Simulation summary

ZrZnAl2 (space group P4/mmm) by r2SCAN+rVV10 => elastic shear modulus 88 GPa, Young modulus 210 GPa
Cu3Ag (space group Pmma) by r²SCAN => elastic shear modulus 43.7 GPa, Young modulus 119 GPa, Poisson's ratio ν 0.36, ρ_calc 9.58 g/cm^3, bulk modulus B 142 GPa, A_U 1.6